DFT results

ScAgGa<sub>2</sub> (Cmcm) / DFT-r2SCAN / imaginary dielectric function ε<sub>2</sub> (interband only) at 3 eV: 15 / imaginary dielectric function ε<sub>2</sub> (interband only) at 5 eV: 7.9
Mg6CuAg (I4/mmm) / DFT-r2SCAN / imaginary dielectric function ε<sub>2</sub> (interband only) at 0.5 eV: 26 / imaginary dielectric function ε<sub>2</sub> (interband only) at 0.75 eV: 26 / imaginary dielectric function ε<sub>2</sub> (interband only) at 1 eV: 60 / imaginary dielectric function ε<sub>2</sub> (interband only) at 1.25 eV: 55 / imaginary dielectric function ε<sub>2</sub> (interband only) at 1.5 eV: 33 / imaginary dielectric function ε<sub>2</sub> (interband only) at 2 eV: 18
YCoGe<sub>3</sub> (I4mm) / DFT-r2SCAN / imaginary dielectric function ε<sub>2</sub> (interband only) at 3 eV: 17 / imaginary dielectric function ε<sub>2</sub> (interband only) at 5 eV: 11
IrCuZn<sub>2</sub> (P4/mmm) / DFT-r2SCAN / imaginary dielectric function ε<sub>2</sub> (interband only) at 0.5 eV: 52 / imaginary dielectric function ε<sub>2</sub> (interband only) at 0.75 eV: 45 / imaginary dielectric function ε<sub>2</sub> (interband only) at 1 eV: 36 / imaginary dielectric function ε<sub>2</sub> (interband only) at 1.25 eV: 21 / imaginary dielectric function ε<sub>2</sub> (interband only) at 1.5 eV: 15 / imaginary dielectric function ε<sub>2</sub> (interband only) at 2 eV: 13
Nb4SiC3 (P63/mmc) / DFT-r2SCAN / imaginary dielectric function ε<sub>2</sub> (interband only) at 3 eV: 14 / imaginary dielectric function ε<sub>2</sub> (interband only) at 5 eV: 11
HfZr6Zn (Pm-3) / DFT-r2SCAN / imaginary dielectric function ε<sub>2</sub> (interband only) at 0.5 eV: 109 / imaginary dielectric function ε<sub>2</sub> (interband only) at 0.75 eV: 74 / imaginary dielectric function ε<sub>2</sub> (interband only) at 1 eV: 63 / imaginary dielectric function ε<sub>2</sub> (interband only) at 1.25 eV: 47 / imaginary dielectric function ε<sub>2</sub> (interband only) at 1.5 eV: 31 / imaginary dielectric function ε<sub>2</sub> (interband only) at 2 eV: 24
BaLa<sub>4</sub>Te<sub>5</sub> (C2/m) / r2SCAN+rVV10 / imaginary dielectric function ε<sub>2</sub> (interband only) at 3 eV: 2.0 / imaginary dielectric function ε<sub>2</sub> (interband only) at 5 eV: 9.3
Mn<sub>3</sub>P (I-4) / DFT-r2SCAN / imaginary dielectric function ε<sub>2</sub> (interband only) at 0.5 eV: 66 / imaginary dielectric function ε<sub>2</sub> (interband only) at 0.75 eV: 43 / imaginary dielectric function ε<sub>2</sub> (interband only) at 1 eV: 33 / imaginary dielectric function ε<sub>2</sub> (interband only) at 1.25 eV: 30 / imaginary dielectric function ε<sub>2</sub> (interband only) at 1.5 eV: 26 / imaginary dielectric function ε<sub>2</sub> (interband only) at 2 eV: 20
ZrWAl (Imma) / DFT-r2SCAN / imaginary dielectric function ε<sub>2</sub> (interband only) at 3 eV: 14 / imaginary dielectric function ε<sub>2</sub> (interband only) at 5 eV: 8.0
Sr<sub>2</sub>In<sub>3</sub>Bi<sub>2</sub> (C2/m) / r2SCAN+rVV10 / imaginary dielectric function ε<sub>2</sub> (interband only) at 0.5 eV: 45 / imaginary dielectric function ε<sub>2</sub> (interband only) at 0.75 eV: 36 / imaginary dielectric function ε<sub>2</sub> (interband only) at 1 eV: 37 / imaginary dielectric function ε<sub>2</sub> (interband only) at 1.25 eV: 29 / imaginary dielectric function ε<sub>2</sub> (interband only) at 1.5 eV: 24 / imaginary dielectric function ε<sub>2</sub> (interband only) at 2 eV: 19
PtCu3 (I4/mmm) / DFT-r2SCAN / imaginary dielectric function ε<sub>2</sub> (interband only) at 0.5 eV: 78 / imaginary dielectric function ε<sub>2</sub> (interband only) at 0.75 eV: 54 / imaginary dielectric function ε<sub>2</sub> (interband only) at 1 eV: 40 / imaginary dielectric function ε<sub>2</sub> (interband only) at 1.25 eV: 37 / imaginary dielectric function ε<sub>2</sub> (interband only) at 1.5 eV: 26 / imaginary dielectric function ε<sub>2</sub> (interband only) at 2 eV: 18
Ba6Se3SCl2 (C2/m) / r2SCAN+rVV10 / imaginary dielectric function ε<sub>2</sub> (interband only) at 0.5 eV: 0.74 / imaginary dielectric function ε<sub>2</sub> (interband only) at 0.75 eV: 0.34 / imaginary dielectric function ε<sub>2</sub> (interband only) at 1 eV: 0.24 / imaginary dielectric function ε<sub>2</sub> (interband only) at 1.25 eV: 0.16 / imaginary dielectric function ε<sub>2</sub> (interband only) at 1.5 eV: 0.12 / imaginary dielectric function ε<sub>2</sub> (interband only) at 2 eV: 0.12
La<sub>3</sub>In (I4/mmm) / DFT-r2SCAN / imaginary dielectric function ε<sub>2</sub> (interband only) at 3 eV: 9.6 / imaginary dielectric function ε<sub>2</sub> (interband only) at 5 eV: 5.3
Ni<sub>2</sub>GaGe<sub>2</sub> (Pmmn) / DFT-r2SCAN / imaginary dielectric function ε<sub>2</sub> (interband only) at 0.5 eV: 46 / imaginary dielectric function ε<sub>2</sub> (interband only) at 0.75 eV: 37 / imaginary dielectric function ε<sub>2</sub> (interband only) at 1 eV: 37 / imaginary dielectric function ε<sub>2</sub> (interband only) at 1.25 eV: 36 / imaginary dielectric function ε<sub>2</sub> (interband only) at 1.5 eV: 33 / imaginary dielectric function ε<sub>2</sub> (interband only) at 2 eV: 24
RuIr<sub>5</sub>Ga<sub>4</sub> (P4/mmm) / DFT-r2SCAN / imaginary dielectric function ε<sub>2</sub> (interband only) at 0.5 eV: 155 / imaginary dielectric function ε<sub>2</sub> (interband only) at 0.75 eV: 73 / imaginary dielectric function ε<sub>2</sub> (interband only) at 1 eV: 33 / imaginary dielectric function ε<sub>2</sub> (interband only) at 1.25 eV: 22 / imaginary dielectric function ε<sub>2</sub> (interband only) at 1.5 eV: 23 / imaginary dielectric function ε<sub>2</sub> (interband only) at 2 eV: 19
Hf<sub>5</sub>Co<sub>2</sub>Au (I4/mcm) / DFT-r2SCAN / imaginary dielectric function ε<sub>2</sub> (interband only) at 3 eV: 15 / imaginary dielectric function ε<sub>2</sub> (interband only) at 5 eV: 9.2
C14 Laves phase TbRe<sub>2</sub> / DFT-r2SCAN / imaginary dielectric function ε<sub>2</sub> (interband only) at 3 eV: 19 / imaginary dielectric function ε<sub>2</sub> (interband only) at 5 eV: 11
CaZn<sub>3</sub>Al<sub>2</sub> (P6/mmm) / DFT-r2SCAN / imaginary dielectric function ε<sub>2</sub> (interband only) at 0.5 eV: 32 / imaginary dielectric function ε<sub>2</sub> (interband only) at 0.75 eV: 44 / imaginary dielectric function ε<sub>2</sub> (interband only) at 1 eV: 52 / imaginary dielectric function ε<sub>2</sub> (interband only) at 1.25 eV: 47 / imaginary dielectric function ε<sub>2</sub> (interband only) at 1.5 eV: 39 / imaginary dielectric function ε<sub>2</sub> (interband only) at 2 eV: 34
La3Si4 (Immm) / DFT-r2SCAN / imaginary dielectric function ε<sub>2</sub> (interband only) at 0.5 eV: 38 / imaginary dielectric function ε<sub>2</sub> (interband only) at 0.75 eV: 27 / imaginary dielectric function ε<sub>2</sub> (interband only) at 1 eV: 30 / imaginary dielectric function ε<sub>2</sub> (interband only) at 1.25 eV: 29 / imaginary dielectric function ε<sub>2</sub> (interband only) at 1.5 eV: 23 / imaginary dielectric function ε<sub>2</sub> (interband only) at 2 eV: 16
HfZrCoRh (F-43m) / DFT-r2SCAN / imaginary dielectric function ε<sub>2</sub> (interband only) at 3 eV: 14 / imaginary dielectric function ε<sub>2</sub> (interband only) at 5 eV: 14
CrCo<sub>7</sub> (P-6m2) / DFT-r2SCAN / imaginary dielectric function ε<sub>2</sub> (interband only) at 0.5 eV: 78 / imaginary dielectric function ε<sub>2</sub> (interband only) at 0.75 eV: 58 / imaginary dielectric function ε<sub>2</sub> (interband only) at 1 eV: 50 / imaginary dielectric function ε<sub>2</sub> (interband only) at 1.25 eV: 51 / imaginary dielectric function ε<sub>2</sub> (interband only) at 1.5 eV: 53 / imaginary dielectric function ε<sub>2</sub> (interband only) at 2 eV: 42
Y<sub>6</sub>AuP<sub>2</sub>Se<sub>3</sub> (C2/m) / DFT-r2SCAN / imaginary dielectric function ε<sub>2</sub> (interband only) at 0.5 eV: 44 / imaginary dielectric function ε<sub>2</sub> (interband only) at 0.75 eV: 33 / imaginary dielectric function ε<sub>2</sub> (interband only) at 1 eV: 22 / imaginary dielectric function ε<sub>2</sub> (interband only) at 1.25 eV: 14 / imaginary dielectric function ε<sub>2</sub> (interband only) at 1.5 eV: 8.1 / imaginary dielectric function ε<sub>2</sub> (interband only) at 2 eV: 4.9
YZrRhCu (F-43m) / DFT-r2SCAN / imaginary dielectric function ε<sub>2</sub> (interband only) at 0.5 eV: 100 / imaginary dielectric function ε<sub>2</sub> (interband only) at 0.75 eV: 60 / imaginary dielectric function ε<sub>2</sub> (interband only) at 1 eV: 29 / imaginary dielectric function ε<sub>2</sub> (interband only) at 1.25 eV: 15 / imaginary dielectric function ε<sub>2</sub> (interband only) at 1.5 eV: 11 / imaginary dielectric function ε<sub>2</sub> (interband only) at 2 eV: 12
Y2Ga3Ge (Pmm2) / DFT-r2SCAN / imaginary dielectric function ε<sub>2</sub> (interband only) at 0.5 eV: 11 / imaginary dielectric function ε<sub>2</sub> (interband only) at 0.75 eV: 5.5 / imaginary dielectric function ε<sub>2</sub> (interband only) at 1 eV: 7.5 / imaginary dielectric function ε<sub>2</sub> (interband only) at 1.25 eV: 13 / imaginary dielectric function ε<sub>2</sub> (interband only) at 1.5 eV: 22 / imaginary dielectric function ε<sub>2</sub> (interband only) at 2 eV: 31